Within DFT (r2SCAN), amorphous Co76P17Zr7 (remark: a learned potential made the glass; this method failed its lab check) is found to have a vibrational contribution to the thermal conductivity at 300 K of 0.81 W/(m·K). SrGa4Al3 in P4/mmm was studied in DFT (r2SCAN), where its spectral reflectance R(λ) at 450 nm equals 65 %, its spectral reflectance R(λ) at 550 nm equals 67 %, its spectral reflectance R(λ) at 633 nm equals 68 % and its spectral reflectance R(λ) at 650 nm equals 68 %. Within r²SCAN+rVV10, CaAtBr in C2/m is found to have a principal EFG component Vzz at the Ca site of 0.47 ×10²¹ V/m², a (Vxx − Vyy)/Vzz at the Ca site of 0.14, a magnitude of CQ(Ca) of 0.468 MHz, a highest-frequency Ca NQR line of 0.100 MHz, a principal EFG component Vzz at the At site of -4.95 ×10²¹ V/m² and a (Vxx − Vyy)/Vzz at the At site of 0.88. Within r²SCAN+rVV10, In-Sn-Ge-O glass (cation ratio In:Sn:Ge = 70:25:5) (remark: a learned potential made the glass) is found to have a 300 K min. thermal conductivity (Cahill-Pohl) of 0.89 W/(m·K), a Cahill–Pohl κ_min(T → ∞) of 0.99 W/(m·K), a longitudinal elastic wave speed of 4.97 km/s and a transverse sound velocity vt of 2.51 km/s. Within r²SCAN+rVV10 with HSE06 band edges, a titanium self-interstitial in Ba2TiS4 in P21/m is found to have a number of unpaired electrons (q = +4) of 0.00, a number of unpaired electrons (q = +3) of 1, a number of unpaired electrons (q = +2) of 2, a number of unpaired electrons (q = +1) of 3, a number of unpaired electrons (q = 0) of 4 and a number of unpaired electrons (q = -1) of 5. Nb4Co5Sb5 in I-4 was studied in DFT (r2SCAN), where its compression modulus equals 152 GPa. Pd3AuSn2 in Pmc21 was studied in DFT (r2SCAN), where its ωp equals 5.35 eV, its vF,rms equals 7.94 ×10⁵ m/s, its λ × ρ0 equals 14.2 ×10⁻¹⁶ Ω m², its minimum plasma energy ħω_p equals 4.74 eV, its ωp,max equals 6.12 eV and its product of resistivity and electron mean free path along the most favourable axis equals 11.4 ×10⁻¹⁶ Ω m². Within DFT (r2SCAN), Cs2Sb2SeTe3 in P1 (remark: without LO-TO splitting) is found to have a maximum zone-center phonon frequency (no LO-TO splitting) of 224 cm⁻¹. KMnGa2(PO4)3·2H2O in C2/c was studied in r²SCAN+U shifted to the HSE06 gap, where its n∞ equals 1.59, its ion-clamped dielectric constant equals 2.52, its n(589 nm) equals 1.60, its long-wavelength Δn equals 0.028, its optical anisotropy Δn (589 nm) equals 0.028 and its reciprocal dispersive power equals 72. Within DFT (r2SCAN), NaBC in P-6m2 is found to have a mean atomic volume of 9.4 Å^3/atom. Within DFT (r2SCAN), Hf4Pt2In5 in P2/m is found to have an elongation of the Wulff polyhedron of 1.12, a particle flatness (Wulff model) of 1.14, an area fraction of the dominant facet family in the Wulff shape of 17.5 %, an area-weighted mean surface energy from the Wulff construction of 1.27 J/m2, an E_form (5 nm NP) of -0.347 eV/atom and a sphericity (Wulff construction) of 0.93. HgMnBr4 in R-3m was studied in r²SCAN+U+rVV10, where its mean-field transition temperature TMF equals 17 K, its TCW equals 17 K and its total magnon bandwidth W_mag equals 3.0 meV.